First-principles data

When V$_{8}$MoTc$_{2}$ [C2/m] is calculated with r²SCAN, the volume of the unit cell (22 atoms) is 297.7 Å³.

We ran r2SCAN+rVV10 on MoPtNi$_{2}$ [I-4m2] and found that its volume of the conventional unit cell (Z = 2) is 101.7 Å³ and its volume per atom is 12.71 Å³.